Computed values

1. GdCrOSe2 (C2/m): r²SCAN d ln μ/d ln V of the magnetic moment μ 0.15, K 100 GPa
2. LaCr2Al20 (Fd-3m): r²SCAN d ln μ/d ln V of the magnetic moment μ 3.25, K 89.7 GPa
3. scandium zirconium oxide Sc6Zr2O (C2/m): r²SCAN d ln μ/d ln V of the magnetic moment μ 1.00, K 73.2 GPa
4. calcium ruthenium trioxide (CaRuO3) (R-3c): r²SCAN d ln μ/d ln V of the magnetic moment μ 0.05, K 190 GPa
5. cubic Laves phase GdRh2: r²SCAN d ln μ/d ln V of the magnetic moment μ 0.14, K 163 GPa
6. Sr3CaAg (Cm): r²SCAN d ln μ/d ln V of the magnetic moment μ -0.54
7. niobium vanadium sulfide NbVS4 (Cmm2): r2SCAN+rVV10 d ln μ/d ln V of the magnetic moment μ 0.60, K 34.3 GPa
8. Ta3VMn2 intermetallic (P4/mmm): r²SCAN d ln μ/d ln V of the magnetic moment μ 20.9, K 215 GPa
9. Gd2GeO5 (C2/c): r²SCAN d ln μ/d ln V of the magnetic moment μ 0.01, K 72.5 GPa
10. CePdAl3 intermetallic (I4mm): r²SCAN d ln μ/d ln V of the magnetic moment μ 1.19, K 86.7 GPa
11. Nb6FeNi intermetallic (Pm-3): r²SCAN d ln μ/d ln V of the magnetic moment μ 1.72, K 181 GPa
12. manganese palladium platinum arsenide MnPdPt4As (P4/mmm): r²SCAN d ln μ/d ln V of the magnetic moment μ 0.24, K 199 GPa
13. CaEu2Cu2O6 (C2/c): r²SCAN d ln μ/d ln V of the magnetic moment μ 0.03, K 113 GPa
14. FeNi5Zn4 intermetallic (P4/mmm): r²SCAN d ln μ/d ln V of the magnetic moment μ 0.78, K 169 GPa
15. Sr4NiRuO8 (Cmmm): r2SCAN+U d ln μ/d ln V of the magnetic moment μ 0.41, K 127 GPa
16. YMn8Fe4 intermetallic (Cm): r²SCAN d ln μ/d ln V of the magnetic moment μ 1.04, K 81.0 GPa